First-principles data

Crystal	Symmetry	Theory	Result
rhombohedral CrBr₃	-	r2SCAN+U+rVV10	first-neighbor distance r(Cr–Br) 2.51 Å
Ag₆In₂Al	C2/c, monoclinic	r2SCAN	first-neighbor distance r(Ag–Al) 2.74 Å; first-neighbor distance r(Ag–In) 2.89 Å
ScCr₂Ga₄	I4/mmm, tetragonal	r2SCAN	Cr–Cr nearest-neighbor distance 2.57 Å; Ga–Ga nearest-neighbor distance 2.60 Å; first-neighbor distance r(Sc–Ga) 2.80 Å
BaCd₃Br₈	R3̄m, rhombohedral	r2SCAN+rVV10	first-neighbor distance r(Cd–Br) 2.79 Å; first-neighbor distance r(Ba–Br) 3.13 Å
LiYAuAl	F4̄3m, cubic	r2SCAN	first-neighbor distance r(Li–Al) 2.89 Å; first-neighbor distance r(Li–Y) 2.89 Å; first-neighbor distance r(Y–Au) 2.89 Å
SrNiOS	P4/nmm	r2SCAN	first-neighbor distance r(Ni–O) 2.09 Å; first-neighbor distance r(Ni–S) 2.33 Å; first-neighbor distance r(Sr–S) 2.88 Å
LaCu₁₁Ga	C2/m, monoclinic	r2SCAN	Cu–Cu nearest-neighbor distance 2.41 Å; first-neighbor distance r(Cu–Ga) 2.41 Å; first-neighbor distance r(La–Cu) 3.07 Å
Ag₂CdSiSe₃S	Cm, monoclinic	r2SCAN+rVV10	first-neighbor distance r(Si–S) 2.14 Å; first-neighbor distance r(Si–Se) 2.28 Å; first-neighbor distance r(Ag–S) 2.49 Å; first-neighbor distance r(Cd–S) 2.60 Å
Mg₂MnIn₃S₈	C2/m, monoclinic	r2SCAN	first-neighbor distance r(Mn–S) 2.42 Å; first-neighbor distance r(Mg–S) 2.44 Å; first-neighbor distance r(In–S) 2.58 Å
Ba₄AgIn	C2/c, monoclinic	r2SCAN	first-neighbor distance r(Ba–Ag) 3.37 Å; first-neighbor distance r(Ba–In) 3.62 Å
C₆H₇ClN₂O₂	P1̄, triclinic	r2SCAN+rVV10	first-neighbor distance r(H–O) 1.00 Å; first-neighbor distance r(H–N) 1.02 Å; first-neighbor distance r(C–H) 1.08 Å; first-neighbor distance r(C–O) 1.22 Å; first-neighbor distance r(C–N) 1.32 Å; C–C nearest-neighbor distance 1.37 Å
Ca5LaAu6	Cmmm	r2SCAN	first-neighbor distance r(Ca–Au) 3.12 Å; first-neighbor distance r(La–Au) 3.15 Å
Ti₂VFe₅B₂	P4/mbm, tetragonal	r2SCAN	first-neighbor distance r(Fe–B) 2.04 Å; first-neighbor distance r(V–Fe) 2.39 Å; first-neighbor distance r(Ti–B) 2.45 Å
Ag3AuTe2	Ibam	r2SCAN+rVV10	first-neighbor distance r(Au–Te) 2.62 Å; first-neighbor distance r(Ag–Au) 2.88 Å; first-neighbor distance r(Ag–Te) 2.88 Å
Sc₂ZrRu₃Si₃	Amm2, orthorhombic	r2SCAN	first-neighbor distance r(Ru–Si) 2.42 Å; first-neighbor distance r(Sc–Si) 2.69 Å; first-neighbor distance r(Zr–Si) 2.72 Å
Mg₄In₁₅Sn	P4/mmm, tetragonal	r2SCAN	In–In nearest-neighbor distance 3.25 Å; first-neighbor distance r(In–Sn) 3.25 Å; first-neighbor distance r(Mg–In) 3.25 Å
KAuPSeS2	C2/m	r2SCAN+rVV10	first-neighbor distance r(P–S) 2.07 Å; first-neighbor distance r(P–Se) 2.14 Å; first-neighbor distance r(Au–S) 2.31 Å; first-neighbor distance r(K–S) 3.36 Å
SrGaF₅	P2₁2₁2₁, orthorhombic	r2SCAN	first-neighbor distance r(Ga–F) 1.84 Å; first-neighbor distance r(Sr–F) 2.43 Å
YScMg	I4mm, tetragonal	r2SCAN	first-neighbor distance r(Sc–Mg) 3.17 Å; first-neighbor distance r(Y–Mg) 3.36 Å
CuP₄Se₃Cl	P2₁/c, monoclinic	r2SCAN+rVV10	P–P nearest-neighbor distance 2.21 Å; first-neighbor distance r(Cu–P) 2.22 Å; first-neighbor distance r(P–Se) 2.24 Å; first-neighbor distance r(Cu–Cl) 2.28 Å
CuC₆N₂H₄SCl	Ima2, orthorhombic	r2SCAN+rVV10	first-neighbor distance r(C–H) 1.08 Å; first-neighbor distance r(C–N) 1.35 Å; first-neighbor distance r(N–S) 1.64 Å; first-neighbor distance r(Cu–N) 1.94 Å; first-neighbor distance r(Cu–Cl) 2.37 Å
Zr₃RuRh₂Ga₃	P6̄2m, hexagonal	r2SCAN	first-neighbor distance r(Ru–Ga) 2.60 Å; first-neighbor distance r(Rh–Ga) 2.67 Å; first-neighbor distance r(Zr–Rh) 2.79 Å
TlBS₂	R3̄c, rhombohedral	r2SCAN+rVV10	first-neighbor distance r(B–S) 1.78 Å; first-neighbor distance r(Tl–S) 3.12 Å
Fr₂AgPuBr₆	Fm3̄m, cubic	r2SCAN+rVV10	first-neighbor distance r(Ag–Br) 2.81 Å; first-neighbor distance r(Pu–Br) 2.85 Å; first-neighbor distance r(Fr–Br) 4.00 Å
InV₂O₅	Cmcm, orthorhombic	r2SCAN	first-neighbor distance r(V–O) 1.84 Å; first-neighbor distance r(In–O) 2.08 Å
Cs₃NaPu₂O₉	P3̄m1, trigonal	r2SCAN	first-neighbor distance r(Pu–O) 1.92 Å; first-neighbor distance r(Na–O) 2.59 Å; first-neighbor distance r(Cs–O) 3.07 Å
La₁₂ZrCo₇	R3̄, rhombohedral	r2SCAN	first-neighbor distance r(Zr–Co) 2.56 Å; first-neighbor distance r(La–Co) 2.65 Å
BaAs₂O₆	C2/c, monoclinic	r2SCAN	first-neighbor distance r(As–O) 1.65 Å; first-neighbor distance r(Ba–O) 2.70 Å
Sr₂AmTaO₆	P2₁/c, monoclinic	r2SCAN	first-neighbor distance r(Ta–O) 2.00 Å; first-neighbor distance r(Am–O) 2.31 Å; first-neighbor distance r(Sr–O) 2.51 Å
LaPd₈	I4/mmm, tetragonal	r2SCAN	Pd–Pd nearest-neighbor distance 2.74 Å; first-neighbor distance r(La–Pd) 2.91 Å
NiRhZnGa	F4̄3m, cubic	r2SCAN	first-neighbor distance r(Ni–Ga) 2.54 Å; first-neighbor distance r(Ni–Zn) 2.54 Å; first-neighbor distance r(Rh–Zn) 2.54 Å
CmH2Br	R-3m	r2SCAN+rVV10	shortest Cm–H bond length 2.23 Å; shortest Cm–Br bond length 2.96 Å